{"formula": "RbMoCl6", "sg": "C2/c", "xc": "r2SCAN+U+rVV10", "magnetisation [T]": 0.056}